Calculated properties

Rh2IrGa3 [P4/mmm] was studied in r2SCAN meta-GGA, where its permittivity at 633 nm (ε1) equals 4.7 and its permittivity at 633 nm (ε2) equals 16.
Within r2SCAN meta-GGA, Hf$_2$ZrP [No. 63] is found to have a permittivity at 633 nm (ε1) of 2.2 and a permittivity at 633 nm (ε2) of 23.
Ta$_2$FeCo$_3$ [No. 166] was studied in r2SCAN meta-GGA, where its permittivity at 633 nm (ε1) equals -0.86 and its permittivity at 633 nm (ε2) equals 29.
Within r2SCAN meta-GGA, Pt$_3$B [No. 44] is found to have a permittivity at 633 nm (ε1) of -8.0 and a permittivity at 633 nm (ε2) of 17.
Within r2SCAN meta-GGA, LaZn$_9$In$_2$ [No. 166] is found to have a permittivity at 633 nm (ε1) of -24 and a permittivity at 633 nm (ε2) of 32.
MgCu$_3$Si$_2$ [No. 71] was studied in r2SCAN meta-GGA, where its permittivity at 633 nm (ε1) equals -3.5 and its permittivity at 633 nm (ε2) equals 8.4.
Fr2Te2Se3 [C2/m] was studied in r2SCAN+rVV10, where its permittivity at 633 nm (ε1) equals -2.0 and its permittivity at 633 nm (ε2) equals 8.4.
La$_3$Cu$_3$In [No. 63] was studied in r2SCAN meta-GGA, where its permittivity at 633 nm (ε1) equals -8.9 and its permittivity at 633 nm (ε2) equals 18.
Within r2SCAN meta-GGA, LiAc2Pt4Si3 [P-4m2] is found to have a permittivity at 633 nm (ε1) of -1.3 and a permittivity at 633 nm (ε2) of 13.
CrIrO$_4$ [No. 65] was studied in r2SCAN+U, where its permittivity at 633 nm (ε1) equals 2.7 and its permittivity at 633 nm (ε2) equals 5.1.
YNiRh2Si2 [Imma] was studied in r2SCAN meta-GGA, where its permittivity at 633 nm (ε1) equals -0.69 and its permittivity at 633 nm (ε2) equals 20.
Ba$_2$MgAu [No. 38] was studied in r2SCAN meta-GGA, where its permittivity at 633 nm (ε1) equals -7.8 and its permittivity at 633 nm (ε2) equals 6.2.
Ag$_6$Ga$_2$Al$_3$ [No. 166] was studied in r2SCAN meta-GGA, where its permittivity at 633 nm (ε1) equals -21 and its permittivity at 633 nm (ε2) equals 18.
Mg$_2$Al$_5$ [No. 15] was studied in r2SCAN meta-GGA, where its permittivity at 633 nm (ε1) equals -50 and its permittivity at 633 nm (ε2) equals 19.
Sc$_3$Ir$_2$Pd [No. 123] was studied in r2SCAN meta-GGA, where its permittivity at 633 nm (ε1) equals -6.7 and its permittivity at 633 nm (ε2) equals 12.
Within r2SCAN meta-GGA, TaGe2 [I4/mmm] is found to have a permittivity at 633 nm (ε1) of 5.9 and a permittivity at 633 nm (ε2) of 24.
Within r2SCAN meta-GGA, Y$_2$RuPt [No. 123] is found to have a permittivity at 633 nm (ε1) of -4.4 and a permittivity at 633 nm (ε2) of 16.
Within r2SCAN meta-GGA, Pd$_2$Pt$_9$Zn [No. 123] is found to have a permittivity at 633 nm (ε1) of -23 and a permittivity at 633 nm (ε2) of 24.
Within r2SCAN+rVV10, Te$_3$Se [No. 229] is found to have a permittivity at 633 nm (ε1) of -33 and a permittivity at 633 nm (ε2) of 3.5.
Within r2SCAN meta-GGA, BaAg$_2$GeAs [No. 107] is found to have a permittivity at 633 nm (ε1) of 1.8 and a permittivity at 633 nm (ε2) of 13.
Within r2SCAN meta-GGA, Sr4AgAu [P4/mmm] is found to have a permittivity at 633 nm (ε1) of -11 and a permittivity at 633 nm (ε2) of 10.
Within r2SCAN meta-GGA, WRuAl [No. 63] is found to have a permittivity at 633 nm (ε1) of 14 and a permittivity at 633 nm (ε2) of 18.
Within r2SCAN meta-GGA, simple hexagonal Sn is found to have a permittivity at 633 nm (ε1) of -34 and a permittivity at 633 nm (ε2) of 38.
PdSnP [P21/c] was studied in r2SCAN meta-GGA, where its permittivity at 633 nm (ε1) equals 12 and its permittivity at 633 nm (ε2) equals 27.